Calculated properties

According to PBEsol, Ga2TeSe (R-3m) has a unit cell volume (hexagonal axes) of 266.3 Å³, a number of atoms in the cell of 12 and a volume per atom of 22.19 Å³.
At the MACE-MPA-0 (machine-learned potential) level, Mn2Hg2STe3 (R3m) shows a unit cell volume (hexagonal axes, 24 atoms) of 778.9 Å³.
According to PET-OMat-S (machine-learned potential), Fe4CoSe8 (C2/m) has a unit cell volume of 447.5 Å³ and a number of atoms in the cell of 26.
According to HSE06, Sr3Ca3As4P2 (P-62m) has a unit cell volume (Z = 1) of 334.4 Å³ and a volume per atom of 27.86 Å³.
According to MACE-MPA-0+D3(BJ) (machine-learned potential), CdCl2 (R-3m) has a unit cell volume (hexagonal axes) of 222.7 Å³, a number of formula units Z of 3 and a volume per atom of 24.74 Å³.
According to PBEsol, LiZrRuSb (F-43m) has a unit cell volume (16 atoms) of 259.7 Å³ and a volume per atom of 16.23 Å³.
According to PET-OMat-S (machine-learned potential), Ca3ZnV2O8 (R-3m) has a unit cell volume (hexagonal axes) of 547.6 Å³ and a number of atoms in the cell of 42.
According to PBEsol, CoAg (P-6m2) has a unit cell volume of 27.62 Å³, a number of formula units Z of 1 and a volume per atom of 13.81 Å³.